Calculated properties

LiCoFeF6 (P321) | PBE+U | unit-cell volume 308.6 Å³ | number of atoms in the cell 27